Computed values

When Ir3Ca2Si (R-3m) is calculated with rMS-RPBEl, the conventional cell volume (hexagonal axes) is 312.6 Å³, the number of formula units Z is 3 and the volume per atom is 17.37 Å³. When CuCo (Pm-3m) is calculated with PET-OMat-S (machine-learned potential), the volume of the conventional unit cell (Z = 1) is 22.66 Å³. When BiAgOTe (P4/nmm) is calculated with PET-OMAD-S (machine-learned potential), the unit cell volume (Z = 2) is 164.8 Å³ and the volume per atom is 20.61 Å³. We ran GGA-PBE on Cr5CuGe3 (P63/mcm) and found that its unit-cell volume is 237.1 Å³ and its number of atoms in the cell is 18. We ran Stillinger-Weber (force field) on Cd4Se3Te (R3m) and found that its unit-cell volume (hexagonal axes, 24 atoms) is 700.0 Å³ and its volume per atom is 29.17 Å³. We ran PET-OMAD-S (machine-learned potential) on rock-salt ZrN and found that its cell volume V (Z = 4) is 94.23 Å³. When C22H19NOSe (P1) is calculated with rVV10, the unit-cell volume (Z = 1) is 440.3 Å³. When Al3GaN3P (Amm2) is calculated with PET-OMat-S (machine-learned potential), the volume of the conventional unit cell is 208.2 Å³ and the number of formula units Z is 2. We ran r²SCAN on Nb3Ta3Al2 (Pmm2) and found that its cell volume V is 139.2 Å³ and its number of atoms in the cell is 8. We ran PBE+U on VW2AlO8 (P2/c) and found that its unit cell volume (Z = 2) is 262.1 Å³. When Cr5Si3 (I4/mcm) is calculated with MACE-MPA-0 (a learned potential that was trained on PBE), at its own relaxed structure and not DFT's, the unit-cell volume (32 atoms) is 374.7 Å³. We ran HSE06+D3 on Hf3Pt2S7Se3 (P3m1) and found that its cell volume V is 328.8 Å³, its number of formula units Z is 1 and its volume per atom is 21.92 Å³. We ran GGA-PBE on SnSiO4 (I41/a) and found that its unit cell volume is 243.3 Å³ and its number of atoms in the cell is 24. We ran PBE+D3(BJ) on ReTaS2Se2 (P3m1) and found that its unit cell volume is 114.4 Å³ and its number of formula units Z is 1. We ran SevenNet-l3i5 (machine-learned potential) on VTi3C3N (Amm2) and found that its cell volume (Z = 2) is 156.4 Å³. When ZrHfSrBaO6 (F-43m) is calculated with r2SCAN+D3(BJ)-ATM, the unit cell volume is 573.8 Å³, the number of formula units Z is 4 and the volume per atom is 14.35 Å³. We ran GGA-PBEsol on CaBaN4 (C2) and found that its unit-cell volume is 180.3 Å³ and its number of formula units Z is 2. When CuPd6Co (Fm-3m) is calculated with r²SCAN, the cell volume V (Z = 4) is 454.4 Å³. We ran r2SCAN+rVV10 on Pd3MnCsAs2 (Pnma) and found that its unit cell volume is 603.4 Å³ and its number of formula units Z is 4. When Ba2SbH (P4/nmm) is calculated with r2SCAN+rVV10, the volume of the conventional unit cell is 253.2 Å³, the number of formula units Z is 2 and the volume per atom is 31.65 Å³. When CsRbMg2P2 (P4mm) is calculated with DFT-LDA, the cell volume is 157.6 Å³, the number of atoms in the cell is 6 and the volume per atom is 26.26 Å³. When Tl2O (R-3m) is calculated with r2SCAN+D3(BJ), the unit-cell volume (hexagonal axes) is 411.9 Å³ and the number of formula units Z is 6. When Y2GdH5 (I-4m2) is calculated with r²SCAN, the unit cell volume (Z = 2) is 214.9 Å³. We ran r²SCAN on AgAu (P4/nmm) and found that its cell volume is 70.48 Å³ and its number of formula units Z is 2.